| compound | symmetry | theory | result |
|---|---|---|---|
| FeO | I4/mmm | G0W0@HSE06 | smallest same-spin direct gap from G0W0 on top of HSE06 2.82 eV; CBM spin splitting ΔE_CBM (G₀W₀/HSE06) 0.00 eV; G0W0 quasiparticle band gap with an HSE06 starting point 2.41 eV; VBM spin splitting (G0W0, HSE06 starting point) 0.00 eV |
| GaCrF6 | R-3 | G0W0@HSE06 | smallest same-spin direct gap from G0W0 on top of HSE06 7.65 eV; G0W0 quasiparticle band gap with an HSE06 starting point 7.65 eV; VBM spin splitting (G0W0, HSE06 starting point) 2.64 eV |